KTl2Br3 (Immm) was studied in HSE, where its theoretical direct gap E_g,dir equals 3.740 eV and its directionally averaged hole effective mass (harmonic mean) equals 0.678 m₀.
CsMg4SbBi2 (P4/mmm) was studied in SevenNet-l3i5 (machine-learned potential), where its lowest ω_opt(Γ) (< 0 if imaginary) equals 24.63 cm-1.
K3OCl (Pnma) was studied in r²SCAN+rVV10, where its bulk modulus B_0 equals 25 GPa.
BaPdSb2(001) surface (Cmcm) (outermost layer BaPdSb2, subsurface BaPdSb2) was studied in r²SCAN+rVV10, where its surface energy γ equals 0.74 J m-2.
Within r²SCAN+rVV10, ordered Hg0.75Cd0.25S (Pmn2_1) is found to have an E above hull of 36 meV per atom, a cohesive energy (E_coh) of 2.32 eV/atom, a density of 6.87 g/cm³ and an E_form (SOC) of -0.350 eV/atom.
BaRhPdSn2 (P4/nmm) was studied in r²SCAN, where its N_5d(E_F) of Ba in states/(eV·Ba atom) equals 0.43, its N_4d(E_F) of Rh in states/(eV·Rh atom) equals 0.41, its N_4d(E_F) of Pd in states/(eV·Pd atom) equals 0.22, its N_5s(E_F) of Sn in states/(eV·Sn atom) equals 0.046 and its N_5p(E_F) of Sn in states/(eV·Sn atom) equals 0.46.
Within r²SCAN, Nb3NiSi2 (P2_1/m) is found to have a density of 7.29 g/cm³, a signed distance to the hull of all other phases (positive above) of 21 meV per atom, a cohesive energy (E_coh) of 6.24 eV/atom and a DOS at E_F of 0.37 per eV per atom.
Electrons in the conduction band of ZnGa2Se4 (P-42m) was studied in HSE06 with spin–orbit coupling, where its thermopower at room temperature for a doping level of 1e+18 cm⁻³ equals -265 μV K⁻¹, its thermopower at room temperature for a doping level of 1e+19 cm⁻³ equals -102 μV K⁻¹ and its thermopower at room temperature for a doping level of 1e+20 cm⁻³ equals -50 μV K⁻¹.
Ti2Si5C7 (R3m) ((0001) biaxial strain, ε = -2.25%) was studied in r²SCAN, where its electron effective mass equals 0.55 m₀.
Sr2InO3Br (P4/nmm) was studied in r²SCAN+rVV10 shifted to the HSE06 gap, where its direct optical absorption onset E_onset at 1 μm⁻¹ equals 4.40 eV, its theoretical absorption onset energy minus bandgap equals 0.78 eV, its direct optical absorption onset E_onset at 10 μm⁻¹ equals 5.06 eV, its direct absorption coefficient at 589 nm equals 0.00 per μm and its ideal solar cell efficiency for a 0.5 μm thick absorber with direct absorption only equals 0.0 %.
Within r²SCAN+U, melilite-type Ca2CoSi2O7(100) surface (outermost layer O, subsurface Ca, from the bulk band edges) is found to have an E_vac − E_VBM of 6.19 eV.
ordered Hg0.2Zn0.8Te (R3m) was studied in HSE, where its theoretical energy band gap equals 1.28 eV.
Within r²SCAN, KTlO2 (R-3m) is found to have an oxygen 2p occupation number per atom of 5.0 and an occupied O 2p band centre relative to the VBM of -1.41 eV.
CaLaMnFeO6 (Pc) was studied in r²SCAN+U, where its average volume per atom equals 11.3 Å³ per atom.
Within r²SCAN, a single Si ↔ Zn site swap in Zn2SiO4 phase III (charge: 0) is found to have a formation energy of a close antisite pair of 3.54 eV.
Within r²SCAN with HSE06 band edges, the Na vacancy in NaPO3NH3 (P6_3) (remark: further charges may be stable) is found to have a (0/−) CTL above the VBM of 1.85 eV and a (0/−) CTL below the CBM of 5.22 eV.